DFT results

orthorhombic Ga₂Al₂As₃Sb in Cmm2 was studied in PBEsol, where its lowest zone-center optical phonon frequency (negative if imaginary) equals 65.80 cm^-1, its directionally averaged linear coefficient of thermal expansion (CTE) at 300 K equals 4.413 ×10⁻⁶ K⁻¹, its Gruneisen gamma at 300 K equals 0.552, its isobaric heat capacity at 300 K equals 183.20 J/(mol K) and its S_298.15 equals 258.24 J/(mol K). amorphous cobalt-iron-boron alloy (42 at.% Co, 38 at.% Fe and 20 at.% B) was studied in r²SCAN (remark: a learned potential made the glass), where its vibrational entropy at 300 K equals 3.02 k_B per atom and its zero-point energy per atom equals 48.6 meV atom⁻¹. Within r²SCAN+rVV10, Sr4La2Bi3O2 in I4/mmm is found to have an energy above hull (E_hull) of 67 meV atom⁻¹, an E_coh of 4.55 eV atom⁻¹, a DOS at EF of 0.38 per eV per atom, an unrenormalised electronic heat capacity coefficient of 9.9 mJ/(mol K²), a D_calc of 6.48 g/cm^3 and a formation energy with SOC of -1.846 eV atom⁻¹. tetragonal YTi₂Al₄ in I4/mmm was studied in r²SCAN, where its energy above hull (E_hull) equals 26 meV atom⁻¹, its E_coh equals 4.46 eV atom⁻¹, its DOS at EF equals 0.61 per eV per atom, its unrenormalised electronic heat capacity coefficient equals 10.08 mJ/(mol K²) and its D_calc equals 3.77 g/cm^3.